Formula, Symmetry, Theory, Result
FeSb2S4, Pnma, PET-MAD-S 1.6 (machine-learned potential), unit cell volume 571.4 Å³; number of atoms in the cell 28
CdZn3Se2STe, Cm, PET-MAD-S 1.6 (machine-learned potential), unit cell volume 395.9 Å³; number of formula units Z 2; volume per atom 24.74 Å³
rhombohedral Li4PbSb2, "R-3m, no. 166", DFT-PBEsol, unit cell volume (hexagonal axes) 461.9 Å³; number of formula units Z 3
monoclinic Ca2La2Ni2O7, "C2/m, no. 12", r2SCAN+U, unit cell volume (26 atoms) 337.0 Å³; volume per atom 12.96 Å³
monoclinic AlGa3O6, "Cm, no. 8", GFN1-xTB (tight binding), unit cell volume 221.1 Å³; number of formula units Z 2
rhombohedral Ba2BiLaO6, "R-3, no. 148", DFT-PBEsol, "unit cell volume (hexagonal axes, 30 atoms) 502.6 Å³"
monoclinic Cu2Se5Sr2Ti, "C2/m, no. 12", DFT-r2SCAN, unit cell volume 457.6 Å³; number of atoms in the cell 20; volume per atom 22.88 Å³
C4H3N3, Pc, HSE06+D3(BJ), unit cell volume (20 atoms) 217.2 Å³; volume per atom 10.86 Å³
Zr7MnCo12ZnInSn6, R3m, DFT-r2SCAN, unit cell volume (hexagonal axes) 1383 Å³; number of atoms in the cell 84; volume per atom 16.47 Å³
Rb2SnGeBr6, P4/mmm, PBEsol+D3, unit cell volume 347.0 Å³; number of formula units Z 1
tetragonal AlRh3Sc4, "P4/mmm, no. 123", DFT-r2SCAN, unit cell volume (Z = 1) 138.1 Å³; volume per atom 17.26 Å³
tetragonal CuOScTe, "P4/nmm, no. 129", DFT (LDA), unit cell volume 125.8 Å³; number of formula units Z 2
tetragonal Cu3Ge4La2Rh, "P-4m2, no. 115", DFT-r2SCAN, unit cell volume 182.6 Å³; number of formula units Z 1
monoclinic As2BaCl8, "C2/m, no. 12", HSE06+D3, unit cell volume 657.0 Å³; number of atoms in the cell 22
monoclinic Ag2HgSSe3Sn, "Cm, no. 8", r2SCAN+rVV10, unit cell volume 426.1 Å³; number of formula units Z 2
triclinic BiBr5Cs2IIn, "P1, no. 1", PET-OMat-S (machine-learned potential), unit cell volume (Z = 1) 444.1 Å³
trigonal Br6Li2Th, "P-31m, no. 162", r2SCAN+rVV10, unit cell volume (Z = 1) 262.7 Å³
tetragonal Ni4P2Tm, "P4_2/mnm, no. 136", DFT-PBE, unit cell volume 178.1 Å³; number of atoms in the cell 14
monoclinic Cu5Zr3, "P2_1, no. 4", DFT-r2SCAN, unit cell volume (Z = 10) 1262 Å³; volume per atom 15.78 Å³
rhombohedral Cd3MgO8Pb2, "R-3m, no. 166", DFT (LDA), unit cell volume (hexagonal axes) 569.8 Å³; number of formula units Z 3; volume per atom 13.57 Å³
tetragonal CuSc5Se4, "I4/m, no. 87", r2SCAN+rVV10, unit cell volume 398.2 Å³; number of atoms in the cell 20
AgCNS, R3m, PET-OMAD-S (machine-learned potential), unit cell volume (hexagonal axes) 259.9 Å³; number of formula units Z 3
monoclinic AsSc3Te5Y3, "Cm, no. 8", DFT-HSE06, unit cell volume 636.9 Å³; number of atoms in the cell 24
rhombohedral Au3CuFe4O8, "R-3m, no. 166", r2SCAN+U, unit cell volume (hexagonal axes) 587.0 Å³; number of atoms in the cell 48
orthorhombic Al3MoTi2, "Cmmm, no. 65", PET-MAD-S 1.6 (machine-learned potential), unit cell volume (Z = 2) 188.6 Å³
monoclinic As2La8NPS3, "C2/m, no. 12", GAM, unit cell volume 870.6 Å³; number of atoms in the cell 30; volume per atom 29.02 Å³
fluorite calcium fluoride, -, PBE+D3, unit cell volume (12 atoms) 168.0 Å³
orthorhombic C2N3Nb3Ti2, "Amm2, no. 38", SevenNet-0 (machine-learned potential), unit cell volume 218.0 Å³; number of formula units Z 2
Ti2CN, R-3m, PET-OMat-S (machine-learned potential), unit cell volume (hexagonal axes) 118.9 Å³; number of atoms in the cell 12
Rb8ThO6, R-3, r2SCAN+rVV10, unit cell volume (hexagonal axes) 988.6 Å³; number of atoms in the cell 45
triclinic O6RuVY, "P-1, no. 2", DFT-r2SCAN, unit cell volume (Z = 2) 226.8 Å³; volume per atom 12.60 Å³
tetragonal BMg2N3Zn, "I4/mmm, no. 139", DFT-r2SCAN, unit cell volume (28 atoms) 293.5 Å³